{"formula": "orthorhombic Zr2ScKO6", "sg": "Amm2, #38", "xc": "PBE", "unit-cell volume (Z = 2) [Å³]": 288.6}